Calculated properties

HfCuSi (hafnium copper silicide) (space group P63/mmc) / SevenNet-0 (machine-learned potential) / volume of the unit cell 93.00 Å³ / number of formula units Z 2